Computed values

## Tl2Zn3SeS4 [R3m]
r2SCAN+rVV10 results
electron density-of-states effective mass: 1.61 m₀
minimum directional electron effective mass: 0.66 m₀
m*e along the heaviest axis: 1.25 m₀
interband spacing to the next-higher band at the electron band edge: 0.93 eV
hole density-of-states effective mass: 3.15 m₀
smallest principal effective mass of holes: 0.57 m₀

## LiCrS2 [R3m]
r²SCAN results
electron density-of-states effective mass: 2.91 m₀
minimum directional electron effective mass: 0.96 m₀
m*e along the heaviest axis: 4.95 m₀
interband spacing to the next-higher band at the electron band edge: 0.27 eV
hole density-of-states effective mass: 2.92 m₀
smallest principal effective mass of holes: 2.47 m₀